Q: What does OFR2 give for cesium barium platinum oxide (Cs2BaPtO4) (space group I-4m2, No. 119)?
A: The unit cell volume (16 atoms) is 317.4 Å³.

Q: What does PET-OMat-S (machine-learned potential) give for SrGa2 (space group I41/amd)?
A: The unit cell volume (Z = 4) is 310.8 Å³.

Task: estimate the r2SCAN meta-GGA result for lithium copper tantalum selenide (LiCu2TaSe4) (space group P-42m, No. 111).
Answer: volume of the conventional unit cell (Z = 1) 200.2 Å³

Task: estimate the r2SCAN meta-GGA result for MgAlBO4 (space group Pnma).
Answer: unit cell volume (Z = 4) 242.2 Å³

Q: What does vdW-DF-cx give for SnGeO4 (space group Cmmm, No. 65)?
A: The unit cell volume is 134.5 Å³ and the number of formula units Z is 2.

Task: estimate the DFT-LDA result for 3C-aluminum nitride.
Answer: volume of the conventional unit cell (8 atoms) 81.36 Å³ and volume per atom 10.17 Å³

Task: estimate the r2SCAN meta-GGA result for lithium magnesium zirconium boride (Li3Mg2Zr2B2) (space group P-6m2, No. 187).
Answer: unit cell volume (9 atoms) 166.7 Å³

Q: What does PET-OMAD-S (machine-learned potential) give for intermetallic Pd7Cu4Ga (space group P-3m1, No. 164)?
A: The volume of the unit cell (Z = 1) is 161.4 Å³.